First-principles data

[HSE06 with spin–orbit coupling] ZrInCuSe₃ (space group Cmcm), mobile electrons: absolute Seebeck coefficient S(T = 900 K) at doping level N = 1e+18 cm⁻³ = -152 uV/K, absolute Seebeck coefficient S(T = 900 K) at doping level N = 1e+19 cm⁻³ = -475 uV/K, absolute Seebeck coefficient S(T = 900 K) at doping level N = 1e+20 cm⁻³ = -307 uV/K, absolute Seebeck coefficient S(T = 900 K) at doping level N = 1e+21 cm⁻³ = -117 uV/K
[r²SCAN+rVV10] PSe (space group P21/c): average on-site IFC (P) = 187 N/m, average on-site IFC (Se) = 130 N/m